We ran r2SCAN on δ-LiAlO2 and found that its unit cell volume (Z = 4) is 124.2 Å³ and its volume per atom is 7.760 Å³.
We ran PBEsol on RbAlSi (P-6m2) and found that its unit cell volume is 89.13 Å³ and its number of formula units Z is 1.
When Li3Ag3Pb2 (R3m) is calculated with r2SCAN, the unit cell volume (hexagonal axes, Z = 3) is 457.4 Å³.
We ran PBEsol on Cr3Pd (Pm-3n) and found that its conventional cell volume is 97.04 Å³ and its number of formula units Z is 2.
When K2C2O5 (C2) is calculated with r2SCAN, the volume of the conventional unit cell (Z = 2) is 279.0 Å³.
We ran r2SCAN+SOC on TiRuAl (Cmcm) and found that its volume of the unit cell (12 atoms) is 182.0 Å³.
When CoTiO3 (R-3) is calculated with r2SCANh, the cell volume (hexagonal axes, Z = 6) is 305.4 Å³ and the volume per atom is 10.18 Å³.
When MgSnSe2 (P4/nmm) is calculated with PBEsol, the cell volume is 378.4 Å³ and the number of formula units Z is 4.
When MgCdGe2P3As (P1) is calculated with r2SCAN, the unit cell volume (8 atoms) is 182.8 Å³ and the volume per atom is 22.85 Å³.
We ran PBEsol on Ti5Cu (Cmmm) and found that its unit cell volume is 187.8 Å³ and its number of atoms in the cell is 12.
We ran PBEsol on LaAuCdAs2 (P3m1) and found that its volume of the conventional unit cell (Z = 1) is 117.1 Å³.
When KAu2 (Fd-3m) is calculated with r2SCAN, the conventional cell volume is 538.6 Å³ and the number of atoms in the cell is 24.
When CuGe2TiO5 (P3m1) is calculated with LDA, the unit cell volume (Z = 1) is 114.4 Å³ and the volume per atom is 12.71 Å³.
We ran r2SCAN on CsHg2AlF6 (Pmmm) and found that its cell volume (10 atoms) is 168.2 Å³.
We ran LDA on Al7P2As5 (R3m) and found that its cell volume V (hexagonal axes) is 908.8 Å³ and its number of atoms in the cell is 42.
We ran GFN1-xTB (tight binding) on CdMgGa4O8 (F-43m) and found that its cell volume V is 648.4 Å³ and its number of formula units Z is 4.
When Ba2Cu3Ag (Cm) is calculated with HSEsol, the cell volume V (Z = 2) is 308.3 Å³.
When Nb2MoRu4Ag (P4/mmm) is calculated with PET-MAD-S 1.6 (machine-learned potential), the unit cell volume is 122.3 Å³ and the number of atoms in the cell is 8.
We ran SevenNet-0 (machine-learned potential) on Mg2AgAuO4 (Cmmm) and found that its unit cell volume is 199.7 Å³, its number of atoms in the cell is 16 and its volume per atom is 12.48 Å³.
When Po3Sb2 (R-3m) is calculated with LDA, the volume of the conventional unit cell (hexagonal axes) is 501.2 Å³ and the number of atoms in the cell is 15.
When HfSn3S6Te2 (P3m1) is calculated with rVV10, the unit cell volume (12 atoms) is 307.3 Å³.
We ran r2SCAN on Mg2RhH7 (Fm-3m) and found that its unit cell volume is 289.6 Å³ and its number of atoms in the cell is 40.
We ran r2SCAN on GaIr2O6 (P42/mnm) and found that its conventional cell volume (Z = 2) is 187.0 Å³.
When SrAl(HF2)F4 (C2) is calculated with r2SCAN, the unit cell volume (Z = 2) is 204.5 Å³.
When Ba2AgAs3 (Fmmm) is calculated with r2SCAN+rVV10, the unit-cell volume (48 atoms) is 1352 Å³.
We ran SevenNet-l3i5 (machine-learned potential) on γ-PtBi2 and found that its conventional cell volume (Z = 3) is 243.4 Å³ and its volume per atom is 27.04 Å³.
When Co3Pt2Cu7 (P2/m) is calculated with r2SCAN, the cell volume (12 atoms) is 145.6 Å³.
We ran r2SCAN+U on Mn2VO4 (C2/c) and found that its unit cell volume is 312.8 Å³ and its number of formula units Z is 4.
We ran PBEsol on Ba2IrN6 (Fm-3m) and found that its volume of the conventional unit cell (36 atoms) is 508.7 Å³.
When TiO2 (I41/amd) is calculated with r2SCAN, the conventional cell volume is 292.2 Å³ and the number of atoms in the cell is 12.
When BaSrSn2O4 (Pmm2) is calculated with MACE-MPA-0 (machine-learned potential), the unit cell volume is 190.9 Å³ and the number of formula units Z is 1.
We ran r2SCAN+rVV10 on Mg2V2O5 (C2/m) and found that its cell volume V is 176.8 Å³, its number of atoms in the cell is 18 and its volume per atom is 9.820 Å³.